Simulation summary

1. GaFe5P in No. 123: DFT (r2SCAN) unit cell volume 86.73 Å³, number of formula units Z 1
2. Sb2S3 in No. 166: DFT (r2SCAN) unit cell volume (hexagonal axes) 380.9 Å³, number of atoms in the cell 15
3. Al4PtLaGe2 in No. 166: DFT (r2SCAN) unit cell volume (hexagonal axes) 491.5 Å³, number of atoms in the cell 24
4. AuPt5 in No. 189: SevenNet-l3i5 (machine-learned potential) unit cell volume (Z = 1) 96.95 Å³